{"formula": "IrY2O6", "sg": "P21/c, No. 14", "xc": "r2SCAN shifted to the HSE06 gap", "theoretical absorption onset relative to the band gap [eV]": 0.13, "threshold energy for direct absorption of 10 per micrometer [eV]": 2.16, "α_dir(589 nm) [per μm]": 4.9, "photovoltaic efficiency limit of a 0.5 μm film from direct optical transitions [%]": 22.5}
{"formula": "ZnErCsTe3", "sg": "Cmcm, No. 63", "xc": "r2SCAN+rVV10 shifted to the HSE06 gap", "remark": "4f levels left out", "theoretical absorption onset relative to the band gap [eV]": 0.24, "threshold energy for direct absorption of 10 per micrometer [eV]": 2.92, "α_dir(589 nm) [per μm]": 0.0053, "photovoltaic efficiency limit of a 0.5 μm film from direct optical transitions [%]": 14.3}
{"formula": "CuYBaS3", "sg": "P21/m, No. 11", "xc": "r2SCAN shifted to the HSE06 gap", "theoretical absorption onset relative to the band gap [eV]": 0.82, "threshold energy for direct absorption of 10 per micrometer [eV]": 3.52, "α_dir(589 nm) [per μm]": 0.30, "photovoltaic efficiency limit of a 0.5 μm film from direct optical transitions [%]": 10.0}
{"formula": "PdTl2Br3Cl", "sg": "Amm2, No. 38", "xc": "r2SCAN+rVV10 shifted to the HSE06 gap", "theoretical absorption onset relative to the band gap [eV]": 1.67, "threshold energy for direct absorption of 10 per micrometer [eV]": 3.67, "α_dir(589 nm) [per μm]": 0.00, "photovoltaic efficiency limit of a 0.5 μm film from direct optical transitions [%]": 4.1}
{"formula": "Au2CaBr8", "sg": "I422, No. 97", "xc": "r2SCAN+rVV10 shifted to the HSE06 gap", "theoretical absorption onset relative to the band gap [eV]": 0.07, "threshold energy for direct absorption of 10 per micrometer [eV]": 1.96, "photovoltaic efficiency limit of a 0.5 μm film from direct optical transitions [%]": 29.9}
{"formula": "Zn2Si2As3P", "sg": "C2", "xc": "r2SCAN shifted to the HSE06 gap", "theoretical absorption onset relative to the band gap [eV]": 0.75, "threshold energy for direct absorption of 10 per micrometer [eV]": 2.90, "α_dir(589 nm) [per μm]": 0.023, "photovoltaic efficiency limit of a 0.5 μm film from direct optical transitions [%]": 8.7}
{"formula": "ZrCdNa2S4", "sg": "P2/m, No. 10", "xc": "r2SCAN shifted to the HSE06 gap", "theoretical absorption onset relative to the band gap [eV]": 0.25, "threshold energy for direct absorption of 10 per micrometer [eV]": 2.93, "α_dir(589 nm) [per μm]": 0.86, "photovoltaic efficiency limit of a 0.5 μm film from direct optical transitions [%]": 17.7}
{"formula": "VSe3", "sg": "P21/m, No. 11", "xc": "r2SCAN+rVV10 shifted to the HSE06 gap", "theoretical absorption onset relative to the band gap [eV]": 0.23, "threshold energy for direct absorption of 10 per micrometer [eV]": 1.86, "α_dir(589 nm) [per μm]": 15, "photovoltaic efficiency limit of a 0.5 μm film from direct optical transitions [%]": 20.8}